Calculated properties

Rb2ZrH6 (space group Ama2) by HSE06 -> calculated direct gap Eg^dir 4.05 eV, calculated band gap including spin-orbit coupling 4.05 eV
CaBi2S4 (space group R-3m), nanosheet, layer count 2 by rVV10 -> cleavage energy 0.36 J/m2
ScPaI6 (space group C2/m) by r2SCAN+rVV10 -> hole density-of-states effective mass 6.2 m_0, valence-band effective DOS at 300 K 3.9e+20 cm⁻³, energy separation to the next valence band of the same spin 0.29 eV
RhAuZn2 (space group P4/mmm) by PBEsol with spin–orbit coupling -> a-axis plasma energy 4.1 eV, ωp (E ∥ c) 5.3 eV
Li2HgGeSe4 (space group I-42m) by r2SCAN+rVV10 -> rms atomic displacement of lithium per Cartesian direction at 298 K 0.160 Å, rms atomic displacement of mercury per Cartesian direction at 298 K 0.168 Å, rms atomic displacement of germanium per Cartesian direction at 298 K 0.111 Å, rms atomic displacement of selenium per Cartesian direction at 298 K 0.129 Å
ScFe3Si2 (space group Pmmn) by r²SCAN -> atomic volume 13.5 Å³/atom
Ag2HgSnSe2S2 (space group Fmm2) by r2SCAN with spin–orbit coupling (remark: The undoped crystal's own electrons and holes change the coefficient by 10 μV/K or more up to 10¹⁹ per cm³ at 300 K, up to 10²⁰ at 600 K and up to 10²⁰ at 900 K, and the second set's often at heavier doping and lower temperature too. Those values, of which some even have their sign reversed, hang on the gap, and on giving electrons and holes the same relaxation time. r2SCAN usually makes a gap too narrow. HSE06 gives these bands a gap of 0.59 eV) -> intrinsic electrical conductivity in the a direction divided by the relaxation time at 300 K 0.46 ×10¹⁸ per Ω m s, intrinsic electrical conductivity in the a direction divided by the relaxation time at 600 K 1.6 ×10¹⁸ per Ω m s, intrinsic electrical conductivity in the a direction divided by the relaxation time at 900 K 3.2 ×10¹⁸ per Ω m s, intrinsic b-axis conductivity normalised by the relaxation time τ at 300 K 0.30 ×10¹⁸ per Ω m s, intrinsic b-axis conductivity normalised by the relaxation time τ at 600 K 1.2 ×10¹⁸ per Ω m s, intrinsic b-axis conductivity normalised by the relaxation time τ at 900 K 2.6 ×10¹⁸ per Ω m s
Mg4Ru2GeSi (space group P-6m2) by r²SCAN -> G 52.0 GPa, Young's modulus E 133 GPa, Poisson coefficient 0.28, theoretical density 4.85 g/cm^3, bulk modulus (K) 89.9 GPa, universal anisotropy index A^U 0.42
RhPdGe2 (space group P2_1/m) by r²SCAN -> ε″ (interband, 3 eV) 16, ε″ (interband, 5 eV) 11
TlCuFeSe2 (space group I-4m2) by r2SCAN shifted to the HSE06 gap -> refractive index extrapolated to infinite wavelength 3.05, optical dielectric constant 9.32, refractive index at a wavelength of 589 nm 3.07, static electronic birefringence 0.095, birefringence Δn at 589 nm 0.423, energy at which direct absorption first reaches 1 per micrometre 1.83 eV
YbAl2S4 (ytterbium thioaluminate) (space group Cccm) by r²SCAN -> rms vibrational amplitude of S in the a direction at 298 K 0.089 Å, rms vibrational amplitude of S in the b direction at 298 K 0.103 Å, rms displacement of S along c at 298 K 0.099 Å
rhombohedral tungsten disulfide, uniaxially strained by +1.2% along [1-100] by r2SCAN+D3(BJ) -> total energy per atom referenced to zero strain 1.861 meV per atom, uniaxial stress σ (positive in tension) 2.802 GPa
Cu3ZnGe (space group R-3m) by r²SCAN -> Cu 3d orbital occupancy per atom 9.8, DOS-weighted average of E − EF over occupied Cu 3d states -3.54 eV, Zn 3d orbital occupancy per atom 10, DOS-weighted average of E − EF over occupied Zn 3d states -7.65 eV, Ge 4s orbital occupancy per atom 1.6, DOS-weighted average of E − EF over occupied Ge 4s states -8.81 eV
BaSiO3 (space group P212121) by Boltzmann equation in r2SCAN -> average frequency-normalised phonon broadening at 300 K at the r2SCAN level 8.9 %
PtAg (space group Pmmn) by r²SCAN -> absorption cross section per unit volume of a small sphere in water from 400 to 700 nm 22 μm²/μm³, absorption cross section per unit volume of a small sphere in water from 700 to 1350 nm 3.9 μm²/μm³
cubic lithium sulfide by r2SCAN+rVV10 -> theoretical density 1.67 g/cm^3, decomposition energy (negative if stable) -793 meV per atom, energy of cohesion 3.62 eV atom⁻¹ [lab value: density 1.66 g/cm³, cohesive energy 3.59 eV per atom (heats of formation)]
Pd(110)/1L WSSe (S side down) contact by r2SCAN+rVV10 -> Wad (unrelaxed) 1.54 J/m2, monolayer–substrate separation 2.16 Å, work function Φ of the contact 4.81 eV
Mg30NiFeO32 (space group P4/mmm), T = 600 K by r2SCAN+U -> κL,a 14 W/(m K), lattice thermal conductivity κl in the b direction 14 W/(m K), LTC along the c-axis 16 W/(m K)
Mg4Te3Se (space group P-4m2), (114) surface by r²SCAN -> surface energy 0.40 J/m2
Ca7TeBr12 (space group R-3) by r2SCAN+rVV10 -> heat of formation -2.23 eV atom⁻¹
HoAgPb (space group P6_3mc) by r²SCAN -> mean Ho Bader volume 18.4 Å³, mean Ag Bader volume 23.6 Å³, mean Pb Bader volume 31.1 Å³
Rh6Zn5In (space group Immm) by r²SCAN -> average Bader charge of Rh -0.51 e, average Bader charge of Zn 0.46 e, average Bader charge of In 0.73 e
LaMn3Cr4O12 (space group Im-3) by r2SCAN+U -> net spin moment 0.00 Bohr magnetons per atom
Cs4TeS (space group I-4m2) by r2SCAN+rVV10 -> net spin moment 0.00 Bohr magnetons per atom